Computed values

We ran r2SCAN+rVV10 on triclinic C20H16N4O16Yb2 [P-1] and found that its bulk over shear modulus is 2.02, its longitudinal sound speed is 4.45 km/s, its transverse sound speed is 2.43 km/s, its mean sound speed is 2.71 km/s, its Debye temperature is 379 K and its minimum lattice thermal conductivity is 1.1 W/(m K).